First-principles data

Formula & Space group & Functional & Result \\
\hline
NiPd5Au2 & Pbam & r²SCAN + spin-orbit coupling & orbital magnetic moment of nickel with spins along the b axis 0.070 Bohr magnetons; orbital magnetic moment of gold with spins along the b axis 0.011 Bohr magnetons; orbital moment μ$_{L}$ of Ni for spins parallel to the c axis 0.066 Bohr magnetons; orbital moment μ$_{L}$ of Au for spins parallel to the c axis 0.013 Bohr magnetons \\
Pd$_{2}$MnZn$_{2}$O$_{8}$ & #12 & r²SCAN + spin-orbit coupling & μ$_{orb}$ of Mn (spins ∥ [−0.11 1 0.04]) -0.013 Bohr magnetons \\
Heusler PbMnRh$_{2}$ & - & r²SCAN + spin-orbit coupling & orbital magnetic moment of rhodium with spins along the a axis 0.024 Bohr magnetons; orbital magnetic moment of manganese with spins along the a axis 0.020 Bohr magnetons \\
NiCoMg & #74 & r²SCAN + spin-orbit coupling & orbital moment μ$_{L}$ of Co for spins parallel to the c axis 0.077 Bohr magnetons; orbital moment μ$_{L}$ of Ni for spins parallel to the c axis 0.033 Bohr magnetons \\
MnTaTe4 & C2/m & r²SCAN + spin-orbit coupling & orbital magnetic moment of tantalum with spins along the b axis -0.042 Bohr magnetons \\
RhFeZr$_{4}$ & #124 & r²SCAN + spin-orbit coupling & orbital moment μ$_{L}$ of Fe for spins parallel to the c axis 0.024 Bohr magnetons \\
Rb2CrBrCl3 & Aea2 & r²SCAN + spin-orbit coupling & orbital moment μ$_{L}$ of Br for spins parallel to the c axis 0.000 Bohr magnetons \\
CoMn$_{2}$Ge & #123 & r²SCAN + spin-orbit coupling & orbital moment μ$_{L}$ of Co for spins parallel to the c axis 0.061 Bohr magnetons; orbital magnetic moment of cobalt with spins along the a axis 0.055 Bohr magnetons \\
RuNiV$_{2}$ & #123 & r²SCAN + spin-orbit coupling & orbital moment μ$_{L}$ of V for spins parallel to the c axis -0.004 Bohr magnetons; orbital magnetic moment of vanadium with spins along the a axis -0.001 Bohr magnetons; orbital magnetic moment of nickel with spins along the a axis 0.014 Bohr magnetons \\
Cu$_{2}$PtIr & #166 & r²SCAN + spin-orbit coupling & orbital moment μ$_{L}$ of Cu for spins parallel to the c axis 0.001 Bohr magnetons; orbital magnetic moment of platinum with spins along the a axis 0.009 Bohr magnetons; orbital magnetic moment of copper with spins along the a axis -0.005 Bohr magnetons \\
Co2PdPtSi2 & P4mm & r²SCAN + spin-orbit coupling & orbital moment μ$_{L}$ of Co for spins parallel to the c axis 0.012 Bohr magnetons; orbital moment μ$_{L}$ of Pd for spins parallel to the c axis -0.001 Bohr magnetons; orbital magnetic moment of cobalt with spins along the a axis 0.024 Bohr magnetons; orbital magnetic moment of palladium with spins along the a axis 0.002 Bohr magnetons \\
Ni$_{2}$CoZr & #123 & r²SCAN + spin-orbit coupling & orbital moment μ$_{L}$ of Zr for spins parallel to the c axis -0.005 Bohr magnetons; orbital moment μ$_{L}$ of Co for spins parallel to the c axis 0.036 Bohr magnetons; orbital moment μ$_{L}$ of Ni for spins parallel to the c axis 0.014 Bohr magnetons; orbital magnetic moment of zirconium with spins along the a axis -0.003 Bohr magnetons; orbital magnetic moment of cobalt with spins along the a axis 0.039 Bohr magnetons; orbital magnetic moment of nickel with spins along the a axis 0.010 Bohr magnetons \\
FeCoRh6 & P4/mmm & r²SCAN + spin-orbit coupling & orbital moment μ$_{L}$ of Co for spins parallel to the c axis 0.084 Bohr magnetons; orbital magnetic moment of cobalt with spins along the a axis 0.087 Bohr magnetons \\
TiWMnFe & F-43m & r²SCAN + spin-orbit coupling & orbital moment μ$_{L}$ of Fe for spins parallel to the c axis 0.042 Bohr magnetons; orbital magnetic moment of iron with spins along the a axis 0.042 Bohr magnetons \\
Ir$_{2}$MnLa$_{2}$ & #71 & r²SCAN + spin-orbit coupling & orbital moment μ$_{L}$ of Mn for spins parallel to the c axis 0.028 Bohr magnetons; orbital moment μ$_{L}$ of Ir for spins parallel to the c axis 0.003 Bohr magnetons \\
Ru$_{2}$MnTa & #123 & r²SCAN + spin-orbit coupling & orbital magnetic moment of ruthenium with spins along [110] 0.000 Bohr magnetons; orbital magnetic moment of ruthenium with spins along [1 $\bar{1}$ 0] -0.006 Bohr magnetons \\